Simulation summary

[PBEsol] SnMg3Si2O8 (C2/m), +2% biaxial strain in the (100) plane, other dimensions held: mean electron mass = 2.42 m_e
[r²SCAN] Sn3Rh2 (P63/mmc): field gradient Vzz (Rh) = -8.07 ×10²¹ V/m², field gradient's asymmetry (Rh) = 0.00
[r²SCAN] magnesium scandium sulfide (MgSc2S4) (Fd-3m): shear modulus = 29.3 GPa, Young's modulus = 77.7 GPa, Poisson ratio = 0.33, density = 2.66 g/cm³, hydrostatic bulk modulus = 75.6 GPa, universal anisotropy index = 0.71
[r2SCAN+rVV10] SrBiF6 (R-3m): net moment = 0.11 μB/atom
[r²SCAN] Cu4MgDy (F-43m) (remark: 4f moments left out): net moment = 0.00 μB/atom
[r²SCAN] Mo3S4 (R-3): mean on site force constant (Mo) = 268 N/m, mean on site force constant (S) = 172 N/m
[HSE06] Al2SrSb2O7 (R32), Te_Sb: transition level above valence band (-2/-3) = 4.22 eV, transition level below conduction band (-2/-3) = 0.16 eV
[HSE06] GaHg2AgSe4 (I-42m): energy of formation = -0.45 eV/atom